CoAsS (Pca2_1, no. 29), (001) facet, terminated by As over Co, from the bulk band edges | r²SCAN | valence band maximum below the vacuum level 5.65 eV
ordered AgTe0.25S1.75 (P1, no. 1), under biaxial strain of +1.2% in the (001) plane | DD-RSH-CAM | calculated direct gap Eg,dir 2.664 eV
Cu4Au3Ge (P4/mmm) | r²SCAN | E_f 0.01 eV per atom
CaGeF4 (Amm2, no. 38) | r²SCAN | elastic stiffness C44 24.2 GPa | elastic stiffness C55 24.3 GPa | elastic stiffness C66 22.0 GPa
C4H7ONICl (P-1, no. 2) | r²SCAN | r²SCAN energy gap without spin-orbit interaction 2.97 eV
BaSrCa2Pd (P4/mmm, no. 123) | r²SCAN | local magnetic moment on Ba 0.15 Bohr magnetons | local magnetic moment on Pd 0.07 Bohr magnetons
Al2SSe2 (I4_1md, no. 109) | PET-OMAD-S+D3(BJ) (machine-learned potential) | lowest ω_opt(Γ) (< 0 if imaginary) 58.42 cm-1 | mean phonon thermal conductivity κph at a temperature of 300 K 3.232 W/m·K | lattice thermal conductivity κ⊥ (normal to c) at room temperature 3.263 W/m·K | lattice thermal conductivity in the c direction at room temperature 3.169 W/m·K | mean phonon thermal conductivity κph at room temperature, excluding phonon-isotope scattering 3.275 W/m·K
zircon (ZrSiO4), nearest-neighbor F_O–La_Zr pair | HSE06 (remark: shallow levels aren't counted) | max. stable charge state 1 e
TiSi2(111) [Fddd] grown on perovskite YScO3(001) | r2SCAN+rVV10 (remark: this method failed a lab check: work of separation) | W_sep 1.52 J m⁻²
LuSc3(BO3)4 (P-1, no. 2) | HSE06 | calculated energy gap 6.30 eV
2H-VS2 | r2SCAN+rVV10 shifted to the HSE06 gap | ordinary refractive index at 589 nm 3.83 | nc(589 nm) 3.05
Cu3AsS4 (I-42m) | r2SCAN with HSE06 band edges | p-type Fermi-level pinning energy relative to the valence band maximum -1.16 eV | EC − EF at the n-type dopability limit 0.18 eV
Na3MoO4Cl (P4/nmm, no. 129), r2SCAN-optimized structure | QSGW | calculated energy gap 8.80 eV
Ni6AlAs (P4/mmm, no. 123) | r²SCAN | R(450 nm) 58 % | R(550 nm) 66 % | R(633 nm) 68 % | R(650 nm) 68 %
γ-Ca2GeO4, V_Ca center, Wyckoff position 4a at (0, 0, 0), chemical potentials most favourable to the defect | r2SCAN with HSE06 band edges (remark: further charges may be stable) | defect formation energy at mid-gap 2.22 eV
Co4Si5 (P2_1/m, no. 11) | r²SCAN | ħω_p 3.03 eV | Fermi velocity vF (rms) 4.70 ×10⁵ m/s | λ × ρ0 25.9 ×10⁻¹⁶ Ω m² | smallest principal plasma frequency 1.57 eV | largest principal value of ωp 4.36 eV | product of bulk resistivity and mean free path (ρ0λ) along the optimal axis 12.8 ×10⁻¹⁶ Ω m²
β-GaN | DD-PBE0 | calculated largest gap near EF 3.164 eV | calculated ε(lowest unoccupied) − ε(highest occupied) 3.164 eV [experiment: band gap = 3.3 eV (zincblende, 0 K, direct)]
2H-CuInO2, temperature: 300 K | r²SCAN | frequency at 50% cumulative lattice thermal conductivity 56 cm-1 | frequency at 90% cumulative lattice thermal conductivity 145 cm-1
HgCN2 (P2_1/c, no. 14), uniaxially strained by +2.4% along [001], zero transverse strain | DD-RSH-CAM | calculated direct gap Eg,dir 4.333 eV
a-Si0.551C0.449:H (11 at.% H, ρ = 2.428 g/cm³) | r2SCAN+rVV10 (remark: a learned potential made the glass) | harmonic specific heat at 100 K 0.185 J/(g K) | harmonic specific heat at 150 K 0.363 J/(g K) | harmonic specific heat at 200 K 0.529 J/(g K) | harmonic specific heat at 250 K 0.671 J/(g K) | harmonic specific heat at room temperature 0.786 J/(g K) | harmonic specific heat at 400 K 0.949 J/(g K)
Rb2Sn2Ge2O7 (P-3m1, no. 164) | r²SCAN | electron effective mass m* 0.62 m0
Y2MgSnN (P4/mmm, no. 123) | r²SCAN | real part of the dielectric function at 633 nm 10 | imaginary part of the dielectric function at 633 nm 9.9
ScZr5Be2B10 (P2/m, no. 10) | r²SCAN | compression modulus 212 GPa
CdInSbTe (Pmn21), wavelength: 470, thickness: 500, diameter: 20, bias: 1.2, gap: HSE06, bands: semilocal | HSE06, with r2SCAN's spin-orbit correction | calculated absorber energy bandgap (Eg) in the photodiode 0.59 eV
Tl2CuNiF6 (P4/mmm) | r2SCAN+U | closest Cu–F contact distance 2.00 angstrom | closest Ni–F contact distance 2.00 angstrom | closest Tl–F contact distance 2.83 angstrom
LaSiO3F (P-62c, no. 190) | DD-r2SCANH with spin-orbit coupling | calculated energy gap 9.15 eV
Co3GaAl2 (P4/mmm, no. 123), (001) facet, terminated by half a layer of Ga over Co | r²SCAN | atom-projected moment m of the Co atoms closest to the surface 0.91 Bohr magnetons
Sr2PtAuAl4 (Amm2, no. 38) | r²SCAN | width of the energy range where the principal components of Re ε differ in sign 0.00 eV | average interband contribution to Im(ε) in the 800–2500 nm range 26
V2SiO4 (Fd-3m) | r²SCAN | average volume per atom 9.9 Å³ per atom
KPdInCl6 (P312, no. 149) | r2SCAN+rVV10 | E_f -1.38 eV per atom
VAsO5 (P1, no. 1) | r²SCAN | theoretical density 3.24 g/cm3 | cohesive energy Ec 4.78 eV per atom
MgMnRu2C (P4/mmm, no. 123), Ru-99 Mossbauer data | r²SCAN | Ru isomer shift δ (vs. Ru metal) -0.36 mm/s